{"compound": "FeNi₄Ir", "space_group": "No. 65", "method": "r2SCAN meta-GGA", "dNN(Ni–Ni) [angstrom]": 2.47, "first-neighbor distance r(Fe–Ir) [angstrom]": 2.54}
{"compound": "Ba4AuSi22", "space_group": "Ama2", "method": "r2SCAN meta-GGA", "dNN(Si–Si) [angstrom]": 2.32, "first-neighbor distance r(Au–Si) [angstrom]": 2.45, "first-neighbor distance r(Ba–Si) [angstrom]": 3.30}
{"compound": "Cs₂Pb(CO₃)₂", "space_group": "No. 166", "method": "r2SCAN meta-GGA", "first-neighbor distance r(C–O) [angstrom]": 1.29, "first-neighbor distance r(Pb–O) [angstrom]": 2.54, "first-neighbor distance r(Cs–O) [angstrom]": 3.07}
{"compound": "Mg₄Zn₃Ga₄", "space_group": "No. 10", "method": "r2SCAN meta-GGA", "first-neighbor distance r(Zn–Ga) [angstrom]": 2.48, "first-neighbor distance r(Mg–Ga) [angstrom]": 2.89, "first-neighbor distance r(Mg–Zn) [angstrom]": 2.89}